Computed values

formula	space group	functional	cell volume per atom [Å^3/atom]
SrFeNiAs2	I-4m2	r²SCAN	19